Simulation summary

Ag2RhSr8 [C2/m, #12] / r2SCAN+rVV10 / incompressibility K 15.4 GPa
BBaGaO4 [Pccn, #56] / DFT (r2SCAN) / incompressibility K 61.8 GPa
matlockite-type CaClH / DFT (r2SCAN) / incompressibility K 41.0 GPa
O9Ta2Zn4 [P-3c1, #165] / DFT (r2SCAN) / incompressibility K 177 GPa